formula; space group; theory; result
HfSc2; Cm, #8; r²SCAN; "Sc 3d PDOS per atom integrated over occupied states 1.8; centroid of the occupied Sc 3d PDOS (E_F = 0) -0.93 eV; Hf 5d PDOS per atom integrated over occupied states 3.2; centroid of the occupied Hf 5d PDOS (E_F = 0) -1.23 eV"
Zn5Pt2Sr5; C2/m, #12; r²SCAN; "Pt 5d PDOS per atom integrated over occupied states 9.5; centroid of the occupied Pt 5d PDOS (E_F = 0) -3.09 eV; Zn 3d PDOS per atom integrated over occupied states 10; centroid of the occupied Zn 3d PDOS (E_F = 0) -7.39 eV"
Ag2YTmSe4; Cmm2, #35; r²SCAN; "Ag 4d PDOS per atom integrated over occupied states 9.8; band center ε_4d − E_VBM of occupied Ag states -3.80 eV; Tm 5d PDOS per atom integrated over occupied states 1.8; Y 4d PDOS per atom integrated over occupied states 1.8; Se 4p PDOS per atom integrated over occupied states 4.8; band center ε_4p − E_VBM of occupied Se states -2.84 eV"
Ga16Ir3Y4; P4/mmm, #123; r²SCAN; "Y 4d PDOS per atom integrated over occupied states 2.3; centroid of the occupied Y 4d PDOS (E_F = 0) -2.85 eV; Ir 5d PDOS per atom integrated over occupied states 8.0; centroid of the occupied Ir 5d PDOS (E_F = 0) -3.23 eV; Ga 4s PDOS per atom integrated over occupied states 1.0; centroid of the occupied Ga 4s PDOS (E_F = 0) -6.73 eV"
ScRhGa4; Cmcm; r²SCAN; "Ga 4p PDOS per atom integrated over occupied states 2.1; centroid of the occupied Ga 4p PDOS (E_F = 0) -3.74 eV"
Co3Cs2S4; P63/mmc, #194; r²SCAN; "Cs 5p PDOS per atom integrated over occupied states 6.0; band center ε_5p − E_VBM of occupied Cs states -8.89 eV; Co 3d PDOS per atom integrated over occupied states 7.7; band center ε_3d − E_VBM of occupied Co states -1.37 eV; S 3p PDOS per atom integrated over occupied states 4.7; band center ε_3p − E_VBM of occupied S states -3.62 eV"
AgRh4Sr2Sb3; P-4m2, #115; r²SCAN; "Rh 4d PDOS per atom integrated over occupied states 8.6; centroid of the occupied Rh 4d PDOS (E_F = 0) -2.37 eV; Ag 4d PDOS per atom integrated over occupied states 9.8; centroid of the occupied Ag 4d PDOS (E_F = 0) -4.83 eV; Sb 5s PDOS per atom integrated over occupied states 1.6; centroid of the occupied Sb 5s PDOS (E_F = 0) -10.19 eV"
DyAu2In; Fm-3m; r²SCAN; "Dy 5d PDOS per atom integrated over occupied states 2.3; centroid of the occupied Dy 5d PDOS (E_F = 0) -3.03 eV; Au 5d PDOS per atom integrated over occupied states 9.6; centroid of the occupied Au 5d PDOS (E_F = 0) -4.87 eV; In 5s PDOS per atom integrated over occupied states 1.3; centroid of the occupied In 5s PDOS (E_F = 0) -5.95 eV"